Computed values

Crystal  Space group  Functional  Result
CaGaSb2  No. 166  r²SCAN  cell volume V (hexagonal axes, Z = 3) 329.4 Å³; volume per atom 27.45 Å³
MgHgZnS3  No. 44  r²SCAN  volume of the unit cell 271.4 Å³; number of formula units Z 2
EuAl2Si2  No. 164  PBEsol  cell volume (Z = 1) 102.8 Å³
FeCr4VS8  P2/m  r²SCAN  unit cell volume 235.3 Å³; number of formula units Z 1
HgZn3S4  No. 8  r²SCAN  volume of the conventional unit cell 336.9 Å³; number of formula units Z 2
MgZn2-type ZrRu2  -  r²SCAN  unit-cell volume 196.2 Å³; number of atoms in the cell 12
Ga2AlB2P5  No. 160  r²SCAN  cell volume (hexagonal axes) 504.5 Å³; number of atoms in the cell 30
GaAl4P4As  Imm2  PET-OMat-S (machine-learned potential)  volume of the unit cell 427.6 Å³; number of formula units Z 2
Bi2ScAlO6  No. 146  r2SCAN+D3(BJ)  unit cell volume (hexagonal axes, Z = 3) 367.1 Å³; volume per atom 12.24 Å³
fluorite-type LaH2  Fm-3m  r²SCAN  unit-cell volume (12 atoms) 181.8 Å³; volume per atom 15.15 Å³
Ba2Mg5Ag5  No. 47  r²SCAN  cell volume (12 atoms) 298.4 Å³
SrBeSiO4  R3  r²SCAN  cell volume V (hexagonal axes, 21 atoms) 263.8 Å³
MgGaF3  R3m  r²SCAN  conventional cell volume (hexagonal axes) 193.5 Å³; number of formula units Z 3
SrHf(BO3)2  R-3  r2SCAN+rVV10  conventional cell volume (hexagonal axes) 359.7 Å³; number of formula units Z 3
Hf5Ga2C3  No. 166  HSE06  unit cell volume (hexagonal axes) 467.5 Å³; number of formula units Z 3; volume per atom 15.58 Å³
V2S3  R-3c  LDA  conventional cell volume (hexagonal axes) 439.3 Å³; number of formula units Z 6
NaCl-type calcium monosulfide  -  PBE+D3(BJ)  volume of the conventional unit cell (8 atoms) 179.4 Å³; volume per atom 22.43 Å³
GaAl6As5Sb2  No. 160  PET-MAD-S 1.6 (machine-learned potential)  conventional cell volume (hexagonal axes, Z = 3) 1038 Å³
Au3GaSn  No. 11  r²SCAN  conventional cell volume (Z = 2) 202.6 Å³
Mg2VI6  P-31m  vdW-DF2  cell volume V 332.6 Å³; number of atoms in the cell 9; volume per atom 36.96 Å³
potassium hexaiodotellurate(IV)  No. 84  r2SCAN+rVV10  cell volume 819.9 Å³; number of atoms in the cell 18
Sc2ZrPd2Pt  No. 71  r²SCAN  conventional cell volume 224.8 Å³; number of atoms in the cell 12; volume per atom 18.73 Å³
Si4SnGe3  Pm  PET-OMAD-S (machine-learned potential)  unit cell volume 180.7 Å³; number of atoms in the cell 8
Mn5Ga2Sn  No. 139  r²SCAN  conventional cell volume (16 atoms) 243.4 Å³